Computed values

When Al₂HfMnO₆ (R3) is calculated with HSE06 (remark: not the ground state), the bulk modulus K is 189 GPa.
We ran r²SCAN+rVV10 and r²SCAN on BaSrMgBi2 (Cmc21) and found that its αe is 0.699, its binding energy of the electron polaron is 11 meV, its electron-polaron mass m_pol is 0.32 mₑ, its Fröhlich α (holes) is 0.689, its Eb (hole polaron) is 11 meV and its m* (hole polaron) is 0.30 mₑ.
When CuNi₃Zr₄ (Pmm2) is calculated with r2SCAN, the plasma frequency ωp is 3.06 eV, the root mean square (RMS) electron velocity on the Fermi surface is 3.14 ×10⁵ m/s, the λ × ρ0 is 17.8 ×10⁻¹⁶ Ω m², the minimum plasma frequency is 2.59 eV, the largest principal plasma frequency is 3.72 eV and the product of resistivity and electron mean free path along the most favourable axis is 12.5 ×10⁻¹⁶ Ω m².
When Pd₇Tl(116) (P4/mmm) is calculated with r2SCAN, the r2SCAN E_ads(H₂O, molecular) is -0.51 eV.
We ran r2SCAN on the Pt₂Si/InP(100) interface and found that its interface energy is 0.84 J/m².
When GaRuZr (P6̄2m) is calculated with r2SCAN, the interband part of Im ε(ω) at a photon energy of 0.5 eV is 8.6, the interband part of Im ε(ω) at a photon energy of 0.75 eV is 12, the interband part of Im ε(ω) at a photon energy of 1 eV is 27, the interband part of Im ε(ω) at a photon energy of 1.25 eV is 34, the interband part of Im ε(ω) at a photon energy of 1.5 eV is 30 and the interband part of Im ε(ω) at a photon energy of 2 eV is 22.
When hexagonal ZnS(0001)A [4H polytype] deposited on AlP(111)B, fit 2 is calculated with r²SCAN+rVV10 with HSE06 band edges, the valence-band offset (film minus the substrate) is -0.167 eV and the conduction-band offset (film minus the substrate) is 1.01 eV.
We ran r2SCAN on Ga₂HfPt₄Sc (P6̄m2) and found that its Vzz at the Sc nucleus is -2.41 ×10²¹ V/m², its η of the EFG at Sc is 0.00, its Sc quadrupolar coupling constant CQ (absolute value) is 12.8 MHz, its highest NQR transition frequency for Sc is 2.74 MHz, its Vzz at the Hf nucleus is -11.8 ×10²¹ V/m² and its η of the EFG at Hf is 0.00.
We ran r²SCAN+rVV10 with HSE06 band edges on the CdF₂(110) (fluorite structure)–Ir(001) interface and found that its electron barrier height is 1.05 eV.
When the V_O defect in OPYZn (R3̄m) (in the growth that favours it most) is calculated with r²SCAN with HSE06 band edges (remark: further charges may be stable), the E_form (EF at midgap) is 1.95 eV.
When GaNi₂SbZr₂ (I4̄2d) is calculated with r2SCAN, the ratio of bulk to shear moduli (K/G) is 1.67, the longitudinal wave velocity is 5.69 km s⁻¹, the transverse sound velocity is 3.28 km s⁻¹, the mean acoustic wave velocity is 3.65 km s⁻¹, the Debye temperature is 414 K and the κ_min is 0.99 W/(m·K).
When BaIn₂Mg₆ (P4/mmm) is calculated with r2SCAN, the lowest optical-branch frequency at the BZ center (negative for an imaginary mode) is 64.61 1/cm.
When LiZn4Ga (P21/m) is calculated with r²SCAN+rVV10, the ΔEf is -0.11 eV atom⁻¹.
When AgCNO (Cmcm) is calculated with r²SCAN+rVV10, the bulk modulus K is 28 GPa.
When PtZr₅ (Cmmm) is calculated with r2SCAN, the interband part of Im ε(ω) at a photon energy of 3 eV is 16 and the interband part of Im ε(ω) at a photon energy of 5 eV is 10.
We ran r²SCAN with HSE06 band edges on a vanadium atom occupying a tantalum lattice site in O₉Ta₂Te₂ (P2₁/c) (site 4e at 0.37 0.0 0.6) and found that its zero-phonon line for hole capture in charge state -1 is 2.81 eV, its dFC (hole capture, initial charge state -1) is 0.81 eV, its mean phonon energy of the q → q + 1 hole-capture transition with q = -1 is 89 meV, its Huang–Rhys factor S (lower bound, hole capture, q = -1) is 9.1, its classical nonradiative hole-trapping barrier (defect charge -1 before capture) is 1.23 eV and its free-to-bound emission peak (radiative hole capture, initial q = -1) is 2.00 eV.
We ran r2SCAN on interstitial O in Ti5Mo3 (Pmm2) and found that its binding energy for single-O insertion is 6.07 eV, its effective volume of one added oxygen atom is 3.3 Å3 and its change in the cell's net magnetic moment due to a single oxygen interstitial is 0.00 Bohr magnetons.
We ran r2SCAN on OsPTi (P6̄2m) and found that its Ti-3d N(EF) per eV per Ti atom is 1.37, its Os-5d N(EF) per eV per Os atom is 0.68 and its P-3p N(EF) per eV per P atom is 0.17.
When Cl₈LiNaTl₂ (I4̄) is calculated with r²SCAN+rVV10 shifted to the HSE06 gap, the optical absorption edge at 1 μm⁻¹ (direct transitions only) is 3.30 eV, the computed absorption threshold measured from the band-gap energy is 0.02 eV, the optical absorption edge at 10 μm⁻¹ (direct transitions only) is 3.75 eV, the direct absorption coefficient at 589 nm is 0.00 per μm and the photovoltaic efficiency limit of a 0.5 μm film from direct optical transitions is 2.2 %.
We ran r2SCAN on SrAuAl (P213) and found that its phonon cutoff energy is 39 meV.
When CaPd3B (P21/m) is calculated with r2SCAN, the L* value is 76, the CIELAB a* is 0.00, the CIELAB b* (+ yellow, − blue) is 0.00 and the colour coordinate C* (CIELAB) is 0.00.
When AgBi₂Pd₉ (P4/mmm) is calculated with r2SCAN, the Vzz at the Ag nucleus is 0.58 ×10²¹ V/m², the η of the EFG at Ag is 0.00, the Vzz at the Bi nucleus is -3.44 ×10²¹ V/m², the η of the EFG at Bi is 0.00, the Bi quadrupolar coupling constant CQ (absolute value) is 35.1 MHz and the highest NQR transition frequency for Bi is 5.85 MHz.
When Mo₂Ti (P3̄m1) is calculated with revTPSS, the net spin moment is 0.00 μB per atom.
When PaHCl6 (P-1) is calculated with r²SCAN+rVV10, the volume per atom is 26.3 A^3/atom.
We ran WC on BaS₃Sn (C2/m) (remark: doubtful: it includes the strain energy of another functional's geometry) and found that its ΔEf is -1.13 eV atom⁻¹.
When hole transport in AgGeInTe₄ (I4̄) is calculated with HSE06 + spin-orbit coupling, the S (300 K, doping 1e+18 cm⁻³) is 409 μV/K, the S (300 K, doping 1e+19 cm⁻³) is 233 μV/K, the S (300 K, doping 1e+20 cm⁻³) is 103 μV/K and the S (300 K, doping 1e+21 cm⁻³) is 33 μV/K.
When a sheet of H4NI (P4/nmm) (1 layer) is calculated with BEEF-vdW, the orientationally averaged effective hole mass (harmonic average) is 6.146 mₑ.
We ran r2SCAN on B₂BaS₆ (Cmce) and found that its Vzz at the Ba nucleus is -6.53 ×10²¹ V/m², its η of the EFG at Ba is 0.42, its Ba quadrupolar coupling constant CQ (absolute value) is 37.3 MHz, its highest NQR transition frequency for Ba is 19.2 MHz, its Vzz at the B nucleus is 0.121 ×10²¹ V/m² and its η of the EFG at B is 0.50.
We ran r2SCAN on HfMgN₂ (R3̄m) and found that its ρ_calc is 8.54 g/cc and its crystal binding energy relative to isolated atoms is 6.08 eV atom⁻¹.
We ran r²SCAN with HSE06 band edges on C on O's site in V2O5 (Cc) (site 4a at 0.39 0.24 0.61) (remark: further charges may be stable) and found that its ε(+3/+4) − Ev is 2.19 eV and its Ec − ε(+3/+4) is 0.78 eV.
When the N_O defect in double perovskite La₂O₆PtZn (site 4e at 0.26 0.7 0.05) is calculated with r²SCAN with HSE06 band edges, the unpaired electron count at charge +1 is 2, the unpaired electron count at charge 0 is 1 and the unpaired electron count at charge -1 is 0.00.
We ran r2SCAN on Co₄Fe₃ (R3̄) and found that its elastic shear modulus is 103 GPa and its Young's modulus is 263 GPa.